Calculated properties

Crystal; Space group; System; Functional; Remark; Result
Fe6 Gd1 O34 P8 Rb7; P1̄; -; r2SCAN+U; -; "Vzz(Gd) -6.36 ×10²¹ V/m²; asymmetry parameter η of the Gd EFG tensor 0.98; size of the Gd NMR quadrupolar coupling CQ 195 MHz; frequency of the uppermost Gd NQR line 112 MHz"
Hf1 S1 Te1; P2/m; -; PET-MAD-S 1.6+D3(BJ) (machine-learned potential); -; formation energy from the elements -1.44 eV/atom
Na3 Np1 Sb3 Se8; R3̄m; -; r2SCAN+rVV10; -; "hull distance 36 meV/atom; cohesive energy (E_coh) 3.45 eV/atom; mass density 5.33 g/cm^3"
NaBr·2H₂O; P2₁/c; holes in the valence band; r2SCAN+SOC; The holes are so heavy that they may hop rather than move in bands, which the calculation assumes; "S (600 K, doping 1e+18 cm⁻³) 802 μV K⁻¹; S (600 K, doping 1e+19 cm⁻³) 603 μV K⁻¹; S (600 K, doping 1e+20 cm⁻³) 405 μV K⁻¹; S (600 K, doping 1e+21 cm⁻³) 206 μV K⁻¹"
K2MgGeSe4; I-42m; +3.6% biaxial strain in the (110) plane; r2SCAN+D3(BJ); -; theoretical E_gap 2.26 eV
Ag1 Cu2 P1 Te4; Ama2; -; r2SCAN meta-GGA; -; "density of states within about 0.4 eV of the Fermi energy 0.460 states/eV per atom; energy relative to the I4̄2m ordering 72.43 meV/atom"
Mo3Cu; Immm; -; HSE06 hybrid DFT; without LO-TO splitting; ω_max(Γ) 256 cm⁻¹
Au3 Cs3 Tl1; C2/m; -; r2SCAN meta-GGA; -; ρ × λ (worst axis) 176 ×10⁻¹⁶ Ω m²
BiAsO3; P21/c; at 300 K; r2SCAN+rVV10; -; "κL along a in a single 100 nm grain 2.3 W/mK; grain-interior phonon thermal conductivity parallel to b at 100 nm grain size 1.2 W/mK; grain-interior phonon thermal conductivity parallel to c at 100 nm grain size 2.0 W/mK"
Ba2 In1 Mg4 Si3; P4̄m2; -; r2SCAN meta-GGA; -; mean interband ε″ (800–2500 nm) 11
N2 Sr1 Zn2; C2/m; -; r2SCAN meta-GGA; -; "11 component of the elastic stiffness tensor in Voigt notation 184 GPa; 12 component of the elastic stiffness tensor in Voigt notation 85.7 GPa; 13 component of the elastic stiffness tensor in Voigt notation 85.7 GPa; 22 component of the elastic stiffness tensor in Voigt notation 185 GPa; 23 component of the elastic stiffness tensor in Voigt notation 71.3 GPa; 33 component of the elastic stiffness tensor in Voigt notation 211 GPa"
Mo3 Se2 Te6 Zr1; P3m1; -; DFT-LDA; doubtful: it includes the strain energy of another functional's geometry; formation energy from the elements -0.47 eV/atom
Hf3SnO8; P2; -; r2SCAN meta-GGA; -; me* 1.10 m_0
Cr3Si-type V₃Ge; -; +3.6% [110]/[001] shear strain; rMS-RPBEl; -; density of states within about 0.2 eV of the Fermi energy 1.394 states/eV per atom
Ga2 La1 Rh2 Sc1; P3̄m1; -; r2SCAN meta-GGA; -; "size of the Sc NMR quadrupolar coupling CQ 22.9 MHz; frequency of the uppermost Sc NQR line 4.91 MHz; Vzz(Rh) 1.30 ×10²¹ V/m²; asymmetry parameter η of the Rh EFG tensor 0.00; Vzz(Ga) 2.02 ×10²¹ V/m²; asymmetry parameter η of the Ga EFG tensor 0.00"
Ga1 O4 V1; Cmcm; -; r2SCAN meta-GGA; without LO-TO splitting; ω_max(Γ) 963 cm⁻¹
Ba3 Ge2 Zn2; C2/m; -; r2SCAN meta-GGA; -; "number of electrons in occupied 4p states per Ge atom 3.9; barycentre of the filled part of the Ge 4p band referenced to the Fermi energy -1.67 eV"
Cu2 K1 S4 V1; Ama2; -; r2SCAN meta-GGA; -; B0 26 GPa
Ni4 Pd5; C2/m; -; PET-OMat-S (machine-learned potential); -; "Voigt–Reuss–Hill shear modulus 57.57 GPa; E_Hill 155.5 GPa; VRH Poisson's ratio 0.351; longitudinal sound speed in the polycrystalline material 4.879 km s⁻¹; polycrystalline transverse sound velocity 2.339 km s⁻¹; θD from the mean sound velocity 329.3 K"
Zn2InTeO6; C2/c; -; r2SCAN meta-GGA; -; magnetic moment 0.00 μ_B/atom
Be1 Lu1 Pt2; Cmcm; -; r2SCAN meta-GGA; -; "imaginary part of the interband dielectric function at 0.5 eV 52; imaginary part of the interband dielectric function at 0.75 eV 38; imaginary part of the interband dielectric function at 1 eV 32; imaginary part of the interband dielectric function at 1.25 eV 34; imaginary part of the interband dielectric function at 1.5 eV 24; imaginary part of the interband dielectric function at 2 eV 19"
4H-SiC; P6₃mc; Si antisite on the C site next to a C self-interstitial; HSE06 hybrid DFT; "Si_C–C_i(+4) has rearranged away from the named sites; Si_C–C_i(+4) may not be converged"; Eb for (Si_C-Cᵢ)⁺⁴ formed from Si_C⁺¹ + Cᵢ⁺² + h⁺ (energy released on pairing) 5.28 eV
Cu2 Nb1 Pd2; C2/m; -; r2SCAN meta-GGA; -; "Re εr at 633 nm wavelength 3.0; imaginary dielectric function ε2(633 nm) 27"
B1 F2 K1 O1; P2₁/c; -; r2SCAN meta-GGA; -; hole eff. mass (6° from ab-plane normal) 36 m_0
Al13 Mg16; R3m; -; r2SCAN meta-GGA; -; ρ × λ (worst axis) 22.8 ×10⁻¹⁶ Ω m²
a-Si₀.₂₆As₀.₂₁Se₀.₅₃; -; -; r2SCAN+rVV10; a learned potential made the glass; "ρ 3.563 g/cm^3; Young's modulus (Y) 15.277 GPa; average coordination number 2.723; average bond length 2.342 angstrom; E_form -0.255 eV/atom"
Cu3 La1 S3; R3̄; (112̄3) slab; r2SCAN meta-GGA; -; valence band maximum below the vacuum level 3.99 eV
Ba2 Ga4 In1 Sn3; P4̄m2; -; r2SCAN meta-GGA; -; formation energy from the elements -0.44 eV/atom
Ca2 O4 Pt1; Cmmm; -; DFT (PBEsol); -; "minimum optical phonon frequency ω_min at the Γ point (imaginary modes negative) 117.1 cm⁻¹; average ε∞ 4.380; long-wavelength refractive index n∞ averaged over polarisation directions 2.093"
Ca–Ti–La metallic glass (70 at.% Ca, 20 at.% Ti and 10 at.% La); -; -; r2SCAN meta-GGA; "a learned potential made the glass; the alloy has partly unmixed; some cells are partly ordered; this method failed its lab check"; "total thermal conductivity (T = 100 K) 2.12 W/mK; total thermal conductivity (T = 150 K) 3.05 W/mK; total thermal conductivity (T = 200 K) 3.95 W/mK; total thermal conductivity (T = 250 K) 4.84 W/mK; total thermal conductivity (T = 400 K) 7.48 W/mK; total thermal conductivity (T = 500 K) 9.21 W/mK"
Au2 Cu9 Pt1; P3̄m1; -; WC; -; theoretical E_gap 0.00 eV
CuBS2; I-42d; Be on B's site, in the growth that favours it most; r2SCAN with HSE06 band edges; -; "charge-state 0 formation energy (EF at the VB maximum) 0.94 eV; charge-state -1 formation energy (EF at the VB maximum) 1.07 eV"